First-principles data

compound  space group  functional  remark  result
GdScS3  Pnma  r²SCAN  -  dE_g/dP -8.8 meV/GPa; calculated slope of E_g versus the natural logarithm of volume 0.69 eV; calculated change in the smallest direct energy gap per unit volumetric strain 0.69 eV; logarithmic volume derivative of the magnetic moment 0.01; bulk modulus 78.3 GPa
Ba2NbO3N  Immm  r²SCAN  -  dE_g/dP -8.8 meV/GPa; calculated slope of E_g versus the natural logarithm of volume 1.05 eV; calculated change in the smallest direct energy gap per unit volumetric strain 1.05 eV; bulk modulus 119 GPa
Ni2Sc2O7  Fd-3m  r2SCAN+U  -  dE_g/dP 10.4 meV/GPa; calculated slope of E_g versus the natural logarithm of volume -2.42 eV; calculated change in the smallest direct energy gap per unit volumetric strain -2.30 eV; bulk modulus 232 GPa
γ-lithium aluminate  -  r²SCAN  -  dE_g/dP 55.7 meV/GPa; calculated slope of E_g versus the natural logarithm of volume -5.61 eV; calculated change in the smallest direct energy gap per unit volumetric strain -5.61 eV; bulk modulus 101 GPa
NiFeTeO6  P42nm  r2SCAN+U  -  dE_g/dP -4.5 meV/GPa; calculated slope of E_g versus the natural logarithm of volume 0.82 eV; calculated change in the smallest direct energy gap per unit volumetric strain 1.16 eV; logarithmic volume derivative of the magnetic moment 0.32; bulk modulus 183 GPa
Nd3SbO7  Cmcm  r²SCAN  4f levels left out  dE_g/dP 33.3 meV/GPa; calculated slope of E_g versus the natural logarithm of volume -4.58 eV; calculated change in the smallest direct energy gap per unit volumetric strain -4.64 eV; bulk modulus 137 GPa
D03 vanadium-gallium  -  r²SCAN  -  dE_g/dP -9.5 meV/GPa; calculated slope of E_g versus the natural logarithm of volume 1.45 eV; calculated change in the smallest direct energy gap per unit volumetric strain 1.47 eV; logarithmic volume derivative of the magnetic moment 1.37; bulk modulus 152 GPa
CaV4O6  P2_1/m  r2SCAN+U  -  dE_g/dP -11.9 meV/GPa; calculated slope of E_g versus the natural logarithm of volume 2.07 eV; calculated change in the smallest direct energy gap per unit volumetric strain 1.38 eV; logarithmic volume derivative of the magnetic moment 0.32; bulk modulus 174 GPa